DFT results

orthorhombic Cs(NH3)NH2 in Pnma, K dopant on a Cs site / r2SCAN with HSE06 band edges / no-phonon line energy for electron trapping by the defect in charge state +1: 3.04 eV / relaxation energy for electron capture in charge state +1: 1.22 eV / mean energy of the phonons coupled to electron capture by a center of charge +1: 77 meV / classical energy barrier to non-radiative electron capture by the defect in charge state +1: 0.69 eV / PL band maximum ħω_max for radiative capture of a CBM electron in charge state +1: 1.83 eV / spectral width of the emission at T = 300 K (e⁻ capture, initial q = +1): 0.76 eV
orthorhombic Bi3GaS6 in Cmc2_1, Sn dopant on a Bi site, at (0.19, 0.4, 0.07) on the 8b Wyckoff position / r2SCAN+rVV10 with HSE06 band edges / no-phonon line energy for electron trapping by the defect in charge state 0: 1.14 eV / relaxation energy for electron capture in charge state 0: 0.37 eV / mean energy of the phonons coupled to electron capture by a center of charge 0: 27 meV / lower bound on the Huang–Rhys factor S for electron capture in charge state 0: 13.6 / classical energy barrier to non-radiative electron capture by the defect in charge state 0: 0.41 eV / PL band maximum ħω_max for radiative capture of a CBM electron in charge state 0: 0.77 eV
Ba2P2TeO9 in P-1, Ba vacancy, site 2i at 0.37 0.81 0.42 / r2SCAN with HSE06 band edges / no-phonon line energy for electron trapping by the defect in charge state -1: 3.15 eV / relaxation energy for electron capture in charge state -1: 1.39 eV / mean energy of the phonons coupled to electron capture by a center of charge -1: 70 meV / lower bound on the Huang–Rhys factor S for electron capture in charge state -1: 19.9 / classical energy barrier to non-radiative electron capture by the defect in charge state -1: 0.56 eV / PL band maximum ħω_max for radiative capture of a CBM electron in charge state -1: 1.77 eV
monoclinic Sb2(SO4)3 (antimony(III) sulfate) in P2_1/c, native O interstitial / r2SCAN with HSE06 band edges / no-phonon line energy for electron trapping by the defect in charge state -1: 3.69 eV / relaxation energy for electron capture in charge state -1: 1.90 eV / mean energy of the phonons coupled to electron capture by a center of charge -1: 61 meV / lower bound on the Huang–Rhys factor S for electron capture in charge state -1: 31.3 / classical energy barrier to non-radiative electron capture by the defect in charge state -1: 0.42 eV / PL band maximum ħω_max for radiative capture of a CBM electron in charge state -1: 1.79 eV
rhombohedral Li2TaNbO6 in R3, N dopant on an O site, at (0.05, 0.7, 0.28) on the 9b Wyckoff position / r2SCAN with HSE06 band edges / no-phonon line energy for electron trapping by the defect in charge state 0: 3.11 eV / relaxation energy for electron capture in charge state 0: 1.24 eV / mean energy of the phonons coupled to electron capture by a center of charge 0: 64 meV / lower bound on the Huang–Rhys factor S for electron capture in charge state 0: 19.4 / classical energy barrier to non-radiative electron capture by the defect in charge state 0: 0.70 eV / PL band maximum ħω_max for radiative capture of a CBM electron in charge state 0: 1.87 eV
orthorhombic Y3O4Br in Cmcm, F dopant on an O site, 4c lattice site at (0, 0.57, 0.25) in reduced coordinates / r2SCAN with HSE06 band edges (remark: further charges may be stable) / ZPL (h⁺ capture at q = 0): 5.21 eV / reorganisation energy λ for hole capture by a centre of charge 0: 1.24 eV / average vibrational quantum for hole capture by a center of charge 0: 34 meV / HR factor S, lower limit (h⁺ capture, charge state 0): 36.7 / classical barrier for nonradiative hole capture in charge state 0: 3.17 eV / peak emission energy E_em for hole capture at charge 0 (if radiative): 3.97 eV
LiAsSe2 in Cc, Li vacancy / r2SCAN with HSE06 band edges (remark: further charges may be stable) / no-phonon line energy for electron trapping by the defect in charge state 0: 0.93 eV / relaxation energy for electron capture in charge state 0: 0.50 eV / mean energy of the phonons coupled to electron capture by a center of charge 0: 21 meV / lower bound on the Huang–Rhys factor S for electron capture in charge state 0: 24.0 / classical energy barrier to non-radiative electron capture by the defect in charge state 0: 0.09 eV / PL band maximum ħω_max for radiative capture of a CBM electron in charge state 0: 0.42 eV
triclinic ZnTaO3F in P-1, Al dopant on a Zn site / r2SCAN with HSE06 band edges (remark: further charges may be stable) / ZPL (h⁺ capture at q = 0): 4.83 eV / reorganisation energy λ for hole capture by a centre of charge 0: 0.89 eV / average vibrational quantum for hole capture by a center of charge 0: 88 meV / classical barrier for nonradiative hole capture in charge state 0: 4.37 eV / peak emission energy E_em for hole capture at charge 0 (if radiative): 3.94 eV / FWHM at 300 K of the luminescence from hole capture by a centre of charge 0: 0.68 eV
monoclinic strontium metaniobate, Nb vacancy defect, 4e site (0.48, 0.03, 0.36) / r2SCAN with HSE06 band edges / ZPL (h⁺ capture at q = -1): 2.34 eV / reorganisation energy λ for hole capture by a centre of charge -1: 1.53 eV / average vibrational quantum for hole capture by a center of charge -1: 39 meV / HR factor S, lower limit (h⁺ capture, charge state -1): 39.3 / classical barrier for nonradiative hole capture in charge state -1: 0.10 eV / peak emission energy E_em for hole capture at charge -1 (if radiative): 0.80 eV
monoclinic Ba2SiSe4 in P2_1/m, Al dopant on a Si site / r2SCAN+rVV10 with HSE06 band edges (remark: further charges may be stable) / no-phonon line energy for electron trapping by the defect in charge state 0: 2.29 eV / relaxation energy for electron capture in charge state 0: 0.53 eV / mean energy of the phonons coupled to electron capture by a center of charge 0: 29 meV / lower bound on the Huang–Rhys factor S for electron capture in charge state 0: 18.3 / classical energy barrier to non-radiative electron capture by the defect in charge state 0: 1.45 eV / PL band maximum ħω_max for radiative capture of a CBM electron in charge state 0: 1.76 eV
AgZn2AlSe4 in I-42m, Al vacancy / r2SCAN with HSE06 band edges (remark: further charges may be stable) / no-phonon line energy for electron trapping by the defect in charge state 0: 1.44 eV / relaxation energy for electron capture in charge state 0: 1.62 eV / mean energy of the phonons coupled to electron capture by a center of charge 0: 18 meV / lower bound on the Huang–Rhys factor S for electron capture in charge state 0: 88.4 / classical energy barrier to non-radiative electron capture by the defect in charge state 0: 0.01 eV
tetragonal MgBeSe2 in I-42d, Er dopant on a Mg site / r2SCAN with HSE06 band edges (remark: further charges may be stable) / ZPL (h⁺ capture at q = 0): 3.09 eV / reorganisation energy λ for hole capture by a centre of charge 0: 0.23 eV / average vibrational quantum for hole capture by a center of charge 0: 41 meV / HR factor S, lower limit (h⁺ capture, charge state 0): 5.7 / classical barrier for nonradiative hole capture in charge state 0: 8.69 eV / peak emission energy E_em for hole capture at charge 0 (if radiative): 2.85 eV
hexagonal Sr4Ta2O9 in P6_3/m, Eu dopant on a Sr site, at (0, 0, 0) on the 2b Wyckoff position / r2SCAN with HSE06 band edges / ZPL (h⁺ capture at q = 0): 3.42 eV / reorganisation energy λ for hole capture by a centre of charge 0: 0.66 eV / average vibrational quantum for hole capture by a center of charge 0: 74 meV / classical barrier for nonradiative hole capture in charge state 0: 2.89 eV / peak emission energy E_em for hole capture at charge 0 (if radiative): 2.76 eV / FWHM at 300 K of the luminescence from hole capture by a centre of charge 0: 0.55 eV
BN in F-43m, B on N's site / HSE / no-phonon line energy for electron trapping by the defect in charge state 0: 3.19 eV / relaxation energy for electron capture in charge state 0: 1.11 eV / mean energy of the phonons coupled to electron capture by a center of charge 0: 113 meV / lower bound on the Huang–Rhys factor S for electron capture in charge state 0: 9.8 / classical energy barrier to non-radiative electron capture by the defect in charge state 0: 0.97 eV / PL band maximum ħω_max for radiative capture of a CBM electron in charge state 0: 2.08 eV
brannerite-type cadmium metavanadate in C2/m, Si dopant on a vanadium site / r2SCAN with HSE06 band edges / no-phonon line energy for electron trapping by the defect in charge state 0: 2.43 eV / relaxation energy for electron capture in charge state 0: 0.99 eV / mean energy of the phonons coupled to electron capture by a center of charge 0: 60 meV / lower bound on the Huang–Rhys factor S for electron capture in charge state 0: 16.5 / classical energy barrier to non-radiative electron capture by the defect in charge state 0: 0.52 eV / PL band maximum ħω_max for radiative capture of a CBM electron in charge state 0: 1.44 eV
Li3NbO4 in I-43m, Cl on O's site, site 24g at 0.12 0.12 0.64 / r2SCAN with HSE06 band edges / ZPL (h⁺ capture at q = 0): 4.45 eV / reorganisation energy λ for hole capture by a centre of charge 0: 1.16 eV / average vibrational quantum for hole capture by a center of charge 0: 70 meV / HR factor S, lower limit (h⁺ capture, charge state 0): 16.5 / peak emission energy E_em for hole capture at charge 0 (if radiative): 3.28 eV